* Ba2ZrNbO6 (Fm-3m): r²SCAN temperature coefficient of resistance (TCR) at room temperature 0.48 % per K, specific electrical resistance at 77 K 1.1 uOhm cm, 300 K resistivity of a 8 nm line along the most conductive of the three axes 33 uOhm cm, 300 K current-weighted mean free path of conduction electrons 14 nm, transport relaxation time τtr (Drude model, 300 K) 25 fs, electronic thermal conductivity LσT at room temperature (Wiedemann–Franz) 43 W/(m K)
* zirconium sulfocarbide MAX phase: r²SCAN temperature coefficient of resistance (TCR) at room temperature 0.44 % per K, specific electrical resistance at 77 K 1.3 uOhm cm, 300 K resistivity of a 8 nm line along the most conductive of the three axes 38 uOhm cm, 300 K current-weighted mean free path of conduction electrons 20 nm, transport relaxation time τtr (Drude model, 300 K) 28 fs, electronic thermal conductivity LσT at room temperature (Wiedemann–Franz) 46 W/(m K)
* L21 YPd2In: r²SCAN temperature coefficient of resistance (TCR) at room temperature 0.34 % per K, specific electrical resistance at 77 K 5.1 uOhm cm, 300 K resistivity of a 8 nm line along the most conductive of the three axes 33 uOhm cm, 300 K current-weighted mean free path of conduction electrons 5.2 nm, transport relaxation time τtr (Drude model, 300 K) 6.3 fs, electronic thermal conductivity LσT at room temperature (Wiedemann–Franz) 33 W/(m K)
* La2Pd2In (P4/mbm, no. 127): r²SCAN temperature coefficient of resistance (TCR) at room temperature 0.34 % per K, specific electrical resistance at 77 K 13 uOhm cm, 300 K resistivity of a 8 nm line along the most conductive of the three axes 69 uOhm cm, 300 K current-weighted mean free path of conduction electrons 3.7 nm, transport relaxation time τtr (Drude model, 300 K) 7.0 fs, electronic thermal conductivity LσT at room temperature (Wiedemann–Franz) 13 W/(m K)